{"formula": "AlP2Y", "sg": "P3m1", "xc": "PET-OMat-S (machine-learned potential)", "unit cell volume (4 atoms) [Å³]": 103.3, "volume per atom [Å³]": 25.82}
{"formula": "Ga2Se2Te", "sg": "R3m", "xc": "rVV10", "unit cell volume (hexagonal axes) [Å³]": 371.8, "number of atoms in the cell": 15}